Calculated properties

In2MnF8 (C2/m, no. 12) by r2SCAN+U → net magnetic moment 0.0 μB/atom
KB4C2N3 (Cmcm) by r2SCAN → net magnetic moment 0.0 μB/atom
CuMnLi14O9 (P3, no. 143) by HSE06 → net magnetic moment 0.2 μB/atom
CrFe2Ni2 (P-1) by r2SCAN → net magnetic moment 0.7 μB/atom
Zr6CoZn (I4/mmm) by r2SCAN → net magnetic moment 0.1 μB/atom
CuPd2Ni3 (C2/m, no. 12) by r2SCAN → net magnetic moment 0.5 μB/atom
Sr4Fe6O13 (Iba2) by r2SCAN+U → net magnetic moment 0.0 μB/atom
NpLiNa2S4 (P2/m, no. 10) by r2SCAN → net magnetic moment 0.0 μB/atom